Computed values

With PBE, we obtain for Ba₂LaO₆Ru in R3̄ a cell volume (hexagonal axes, Z = 3) of 481.4 Å³ and a volume per atom of 16.05 Å³.

With r2SCAN, we obtain for lead fluoride sulfate in #15 a unit cell volume (Z = 4) of 522.0 Å³.

Calculations on Be2Hf in P6/mmm with PET-MAD-S 1.6 (machine-learned potential) yield a unit cell volume of 39.37 Å³ and a number of atoms in the cell of 3.

Calculations on L11 PtCu with PBE yield a volume of the conventional unit cell (hexagonal axes, 6 atoms) of 84.25 Å³.

With PBEsol, we obtain for lanthanum monogermanide in #62 a unit cell volume (8 atoms) of 207.3 Å³.

Calculations on strontium metasilicate in #148 with LC-ωPBE+SOC yield a cell volume V (hexagonal axes, Z = 6) of 346.2 Å³.

Calculations on SrP$_{4}$ in #14 with HSE06 yield a unit cell volume (10 atoms) of 253.2 Å³.

Calculations on Ta5W3N6 in C2/m with HSE06 yield a unit cell volume of 316.1 Å³ and a number of formula units Z of 2.

With r2SCAN, we obtain for Ba$_{2}$MgIn$_{3}$ in #69 a cell volume V (Z = 8) of 1648 Å³.

Calculations on VNi in #123 with r2SCAN yield a conventional cell volume of 23.15 Å³ and a number of atoms in the cell of 2.

Calculations on Au$_{3}$Ge$_{2}$ in #2 with r2SCAN yield a unit cell volume of 189.4 Å³ and a number of formula units Z of 2.

Calculations on CaCePd2As2 in Pmma with PBEsol yield a unit cell volume (Z = 2) of 243.2 Å³.

Calculations on Sn$_{4}$Ge$_{2}$S$_{3}$Te$_{3}$ in #6 with PBEsol yield a unit-cell volume (12 atoms) of 311.3 Å³.

Calculations on Cd$_{6}$HgS$_{6}$Se in #160 with r2SCAN+rVV10 yield a volume of the unit cell (hexagonal axes) of 1074 Å³ and a number of atoms in the cell of 42.

With PBE, we obtain for Ni$_{4}$AgCuSn$_{2}$ in #166 a unit cell volume (hexagonal axes, Z = 3) of 340.0 Å³ and a volume per atom of 14.17 Å³.

With MEAM (force field), we obtain for Pd5Cu3 in P4/mmm a volume of the unit cell of 105.5 Å³, a number of formula units Z of 1 and a volume per atom of 13.18 Å³.

With r2SCAN+U, we obtain for Ti$_{2}$WO$_{6}$ in #10 a unit-cell volume (Z = 2) of 197.1 Å³.

Calculations on Ag$_{2}$HgGe in #216 with PET-MAD-S 1.6 (machine-learned potential) yield a unit-cell volume of 309.6 Å³ and a number of formula units Z of 4.

With r2SCAN, we obtain for Sr$_{3}$ZrSe$_{5}$ in #14 a cell volume of 1048 Å³ and a number of formula units Z of 4.

Calculations on Mn$_{2}$FeOsSi$_{8}$ in #139 with PET-OMat-S (machine-learned potential) yield a unit cell volume (24 atoms) of 322.9 Å³.

With OFR2, we obtain for In$_{2}$PAs in #156 a conventional cell volume of 213.5 Å³, a number of atoms in the cell of 8 and a volume per atom of 26.69 Å³.

With PBE, we obtain for Be$_{4}$WN$_{4}$ in #160 a cell volume (hexagonal axes) of 210.9 Å³ and a number of atoms in the cell of 27.

With r2SCAN, we obtain for Ba$_{2}$MgAg$_{4}$Zn$_{3}$ in #115 a unit cell volume of 240.0 Å³ and a number of formula units Z of 1.

Calculations on SrAlSbO$_{4}$ in #14 with r2SCAN yield a cell volume V of 418.6 Å³, a number of formula units Z of 4 and a volume per atom of 14.95 Å³.

Calculations on KSrBr3 in Cmcm with r2SCAN yield a unit cell volume (20 atoms) of 710.9 Å³.

With PET-MAD-S 1.6 (machine-learned potential), we obtain for CsRbLiInH$_{6}$ in #156 a volume of the conventional unit cell of 171.7 Å³, a number of atoms in the cell of 10 and a volume per atom of 17.17 Å³.

With SevenNet-l3i5 (machine-learned potential), we obtain for wolframite-type ScNbO4 in P2/c a cell volume V of 145.1 Å³ and a number of atoms in the cell of 12.

Calculations on Cr$_{7}$Se$_{8}$ in #12 with PBEsol yield a unit-cell volume (Z = 2) of 525.8 Å³.

With PBE, we obtain for Be$_{2}$Mn in #194 a unit cell volume (12 atoms) of 100.2 Å³ and a volume per atom of 8.348 Å³.

Calculations on ScInAu$_{2}$O$_{6}$ in #10 with PBEsol yield a volume of the conventional unit cell (Z = 1) of 129.7 Å³.

With PBE+D3, we obtain for CaCl2 in Fm-3m a volume of the unit cell of 303.1 Å³ and a number of atoms in the cell of 12.

Calculations on K4Hf5O12 in P-3m1 with r2SCAN yield a unit cell volume of 300.7 Å³, a number of atoms in the cell of 21 and a volume per atom of 14.32 Å³.